When NiRu2Al3 (space group P-3m1) is calculated with PBEsol, the volume of the unit cell is 76.03 Å³ and the number of formula units Z is 1. When TiPdAg2 (space group Pmmn) is calculated with PBEsol, the volume of the unit cell (Z = 2) is 125.6 Å³. When AlB2-type MnB2 (space group P6/mmm) is calculated with r2SCAN, the volume of the unit cell is 23.62 Å³ and the number of atoms in the cell is 3. We ran PBEsol on SrPbF6 (space group R-3) (remark: doubtful: two programs disagree under PBEsol) and found that its volume of the unit cell (hexagonal axes, 24 atoms) is 515.1 Å³. When Pt5Ag (space group P4/mmm) is calculated with HSE06, the volume of the unit cell is 92.91 Å³ and the number of formula units Z is 1. When LaAuZn (space group Pnma) is calculated with r2SCAN, the volume of the unit cell (12 atoms) is 273.6 Å³. We ran PET-OMat-S (machine-learned potential) on RbLi2AsBr6 (space group R-3) and found that its volume of the unit cell (hexagonal axes) is 1009 Å³, its number of atoms in the cell is 30 and its volume per atom is 33.62 Å³. When Pb2Zn2SeTe3 (space group P-4m2) is calculated with PET-OMAD-S (machine-learned potential), the volume of the unit cell is 269.2 Å³ and the number of formula units Z is 1. We ran r2SCAN on MgSc2Sn2 (space group P4/mbm) and found that its volume of the unit cell (Z = 2) is 233.0 Å³. When CsMn2Br6 (space group C2/m) is calculated with r2SCAN+U+rVV10, the volume of the unit cell is 642.6 Å³, the number of formula units Z is 2 and the volume per atom is 35.70 Å³. We ran r2SCAN on SrCa3N (space group R3m) and found that its volume of the unit cell (hexagonal axes) is 480.7 Å³ and its number of formula units Z is 3. When GdPd2Si2 (space group I4/mmm) is calculated with r2SCAN, the volume of the unit cell (Z = 2) is 171.8 Å³ and the volume per atom is 17.18 Å³. We ran r2SCAN+U on BeFeCrO4 (space group Pnma) and found that its volume of the unit cell (28 atoms) is 259.3 Å³ and its volume per atom is 9.260 Å³. We ran r2SCAN on Laves phase KBi2 and found that its volume of the unit cell is 863.8 Å³, its number of formula units Z is 8 and its volume per atom is 35.99 Å³. We ran r2SCAN on Fe3AlGe2 (space group Cmmm) and found that its volume of the unit cell (12 atoms) is 174.9 Å³ and its volume per atom is 14.58 Å³. When Rb2BaThSe4 (space group P2/m) is calculated with PET-OMat-S (machine-learned potential), the volume of the unit cell is 292.3 Å³, the number of formula units Z is 1 and the volume per atom is 36.54 Å³. When MnRuNiGa (space group I-4m2) is calculated with PET-OMat-S (machine-learned potential), the volume of the unit cell is 104.0 Å³ and the number of formula units Z is 2. We ran r2SCAN+rVV10 on WMo2Se2Te4 (space group P-6m2) and found that its volume of the unit cell (Z = 1) is 222.8 Å³. We ran EAM (force field) on Ti2PtAl3 (space group P63/mmc) (remark: doubtful: it relaxed to a cell whose proportions differ from the given one's by over 8%) and found that its volume of the unit cell (12 atoms) is 199.0 Å³. We ran r2SCAN+D3(BJ)-ATM on SrVAlS4 (space group P4/nbm) and found that its volume of the unit cell is 331.3 Å³ and its number of formula units Z is 2. We ran r2SCAN on Pt2GaSb (space group P-6m2) and found that its volume of the unit cell is 75.44 Å³ and its number of atoms in the cell is 4. When SnCS4 (space group C2/m) is calculated with PBEsol, the volume of the unit cell is 559.5 Å³ and the number of formula units Z is 4. When HfTiS4 (space group I-4m2) is calculated with r2SCAN, the volume of the unit cell is 262.1 Å³ and the number of formula units Z is 2. We ran PBE on GaAlNAs (space group P3m1) and found that its volume of the unit cell is 68.27 Å³, its number of formula units Z is 1 and its volume per atom is 17.07 Å³.